zinc-blende magnesium selenide by r²SCAN → conventional cell volume (Z = 4) 209.5 Å³, volume per atom 26.19 Å³
titanium rhodium phosphide (TiRhP) (Pnma) by r²SCAN → conventional cell volume (12 atoms) 164.0 Å³, volume per atom 13.67 Å³